ordered RhIn0.5Ga0.5 [No. 123] was studied in DFT-r2SCAN, where its unit-cell volume equals 60.28 Å³ and its number of atoms in the cell equals 4.
Within DFT-r2SCAN, Ca2Cu12Zn5 [No. 166] is found to have a unit-cell volume (hexagonal axes) of 805.4 Å³, a number of formula units Z of 3 and a volume per atom of 14.13 Å³.
PtAuSn4 [P4/mmm] was studied in DFT-r2SCAN, where its unit-cell volume equals 144.0 Å³, its number of atoms in the cell equals 6 and its volume per atom equals 24.00 Å³.
In3Se3Br [P3m1] was studied in r²SCAN+rVV10, where its unit-cell volume (Z = 1) equals 212.7 Å³.
Pb2MgS3 [P-3m1] was studied in r²SCAN0+SOC, where its unit-cell volume equals 139.8 Å³ and its number of formula units Z equals 1.
Within DFT-r2SCAN, SrAg5Se4 [Immm] is found to have a unit-cell volume (Z = 2) of 483.1 Å³.
CsLi2TaSe4 [Ama2] was studied in r²SCAN+rVV10, where its unit-cell volume equals 973.4 Å³ and its number of atoms in the cell equals 32.
white tin (tin) was studied in MACE-MPA-0 (machine-learned potential), where its unit-cell volume (4 atoms) equals 113.7 Å³ and its volume per atom equals 28.44 Å³.
Within DFT-r2SCAN, CsAuSi [No. 71] is found to have a unit-cell volume (12 atoms) of 425.5 Å³ and a volume per atom of 35.46 Å³.
Ti2NbVO8 [No. 47] was studied in PET-OMat-S (machine-learned potential), where its unit-cell volume (12 atoms) equals 134.0 Å³.
Within DFT (LDA), SrWO4 (strontium tungstate) [No. 13] is found to have a unit-cell volume of 159.9 Å³ and a number of formula units Z of 2.
KEuPd5Ag5 [No. 35] was studied in DFT-PBEsol, where its unit-cell volume equals 460.5 Å³ and its number of formula units Z equals 2.
Within PBE+D3(BJ), AlPS2Te2 [No. 5] is found to have a unit-cell volume of 341.5 Å³ and a number of atoms in the cell of 12.
Ca5P8 [No. 12] was studied in DFT (LDA), where its unit-cell volume (26 atoms) equals 554.2 Å³ and its volume per atom equals 21.32 Å³.
Within DFT-r2SCAN, Ni3In [P63/mmc] is found to have a unit-cell volume of 101.5 Å³ and a number of atoms in the cell of 8.
Within DFT-r2SCAN, tetragonal TaNi3 is found to have a unit-cell volume of 96.00 Å³, a number of formula units Z of 2 and a volume per atom of 12.00 Å³.